Task: estimate the an independent-particle absorption spectrum (r2SCAN, shifted to HSE06's gap) result for tetragonal PdCs3O2 (P4_2/mnm) (gap: HSE06, wavelength: 589, thickness: 500).
Answer: calculated offset of the absorption edge above Eg 1.78 eV, n at 589 nm 2.06 and optical birefringence at 589 nm 0.152